{"compound": "Cd3 Ir1 La3 (11-20)", "space_group": "R-3", "method": "r2SCAN", "remark": "on (11−20), C next to La, H to Cd and La", "ΔE‡_diss from CH4(g) (r²SCAN) [eV]": 0.89, "r2SCAN activation energy for dissociation of adsorbed CH4 [eV]": 1.04, "transition-state (TS) energy for CH4 splitting at the r2SCAN level [eV]": 0.89, "r2SCAN energy of CH4 fragments coadsorbed on neighboring sites [eV]": 0.05}